Q: What does r2SCAN+SOC give for a neutral interstitial H atom (H$_\text{i}$) in Ba$_2$Au$_3$Cu (Fmmm) (supercell size: 36 atoms, reference: pure elements) (remark: doubtful: it includes the strain energy of another functional's geometry)?
A: The energy of formation is -0.08 eV.